Calculations on sodium lanthanum titanate (space group P4/mmm) with MACE-MPA-0 (machine-learned potential) yield a unit cell volume of 119.6 Å³ and a number of atoms in the cell of 10.

Calculations on glaserite-type Na3Fe(PO4)2 with r2SCAN+U yield a volume of the conventional unit cell (56 atoms) of 631.1 Å³.

With rSCAN, we obtain for HfTa5C6 (space group P-3m1) a volume of the conventional unit cell of 135.4 Å³ and a number of atoms in the cell of 12.

With HSE06 hybrid DFT, we obtain for Ra2BaSr3Se6 (space group Cm) a unit cell volume of 831.5 Å³ and a number of formula units Z of 2.

With r2SCAN meta-GGA, we obtain for Ta2Nb3C4 (space group C2/m) a volume of the conventional unit cell of 220.5 Å³, a number of formula units Z of 2 and a volume per atom of 12.25 Å³.

Calculations on NaCa2In (space group Fm-3m) with r2SCAN meta-GGA yield a unit cell volume of 491.2 Å³ and a number of formula units Z of 4.

Calculations on HfRhCuZn (space group F-43m) with r2SCAN meta-GGA yield a unit-cell volume of 239.8 Å³ and a number of formula units Z of 4.

With r2SCAN meta-GGA, we obtain for Cs2Pb(CO3)2 (space group R-3m) a unit cell volume (hexagonal axes) of 583.1 Å³, a number of atoms in the cell of 33 and a volume per atom of 17.67 Å³.

Calculations on Hf2PdSi2 (space group Immm) with DFT (PBEsol) yield a conventional cell volume (10 atoms) of 162.3 Å³.

With DFT (PBEsol), we obtain for RuSi (space group P-6m2) a conventional cell volume of 26.15 Å³ and a number of formula units Z of 1.

With r2SCAN meta-GGA, we obtain for diboron trioxide (space group Fdd2) a volume of the conventional unit cell (Z = 8) of 429.6 Å³.

With r2SCAN meta-GGA, we obtain for Cs4K2Pd3C6 (space group P31m) a volume of the unit cell of 416.2 Å³, a number of atoms in the cell of 15 and a volume per atom of 27.75 Å³.

Calculations on C14H20CoN10O8 (space group P-1) with r2SCAN+rVV10 yield a unit-cell volume of 465.3 Å³ and a number of atoms in the cell of 53.

With r2SCAN meta-GGA, we obtain for ordered W0.5Mo0.5B (space group Amm2) a unit cell volume (8 atoms) of 82.56 Å³.

With GFN1-xTB (tight binding), we obtain for GaAl2P3 (space group P3m1) a volume of the conventional unit cell (Z = 1) of 130.6 Å³ and a volume per atom of 21.77 Å³.

With r2SCAN meta-GGA, we obtain for ScTiW2 (space group Fm-3m) a cell volume V (16 atoms) of 270.2 Å³.